First-principles data

formula  symmetry  theory  lowest optical-branch frequency at the BZ center (negative for an imaginary mode) [cm^-1]
CaHfSiO5  C2/c  MACE-MPA-0 (machine-learned potential)  -48.84